r2SCANh run on Mo8O48PrSc15 (Fmm2, orthorhombic) finished: unit-cell volume = 3396 Å³, number of formula units Z = 4
GFN1-xTB (tight binding) run on GeSi2Sn5 (Cm, monoclinic) finished: unit-cell volume (16 atoms) = 465.9 Å³, volume per atom = 29.12 Å³
HSE12s run on Co2Fe3Ni6Pd (Pmm2, orthorhombic) (remark: doubtful: the cell isn't fully relaxed) finished: unit-cell volume = 157.3 Å³, number of atoms in the cell = 12
DFT-PBE run on rock-salt VC (Fm-3m) finished: unit-cell volume (8 atoms) = 71.87 Å³
DFT-r2SCAN run on calcium indium sulfide (Fd-3m, cubic) finished: unit-cell volume (56 atoms) = 1390 Å³
DFT-r2SCAN run on AuBiInPt (P21/m, monoclinic) finished: unit-cell volume (8 atoms) = 182.0 Å³
DFT-r2SCAN run on cesium tetrafluoroaluminate (I41/a, tetragonal) finished: unit-cell volume (Z = 4) = 475.7 Å³
DFT-r2SCAN run on Au12Rb2Sn7 (P-6, hexagonal) finished: unit-cell volume (Z = 1) = 479.9 Å³